- monoclinic C3H10NO5P (space group No. 14): r2SCAN+rVV10 energy above hull 162 meV/atom, cohesive energy 4.26 eV/atom, density 1.57 g/cm³
- orthorhombic La2CoRhSi4 (space group No. 38): DFT (r2SCAN) mean Bader basin volume (La) 20.9 Å³, mean Bader basin volume (Co) 14.1 Å³, mean Bader basin volume (Rh) 19.7 Å³, mean Bader basin volume (Si) 18.3 Å³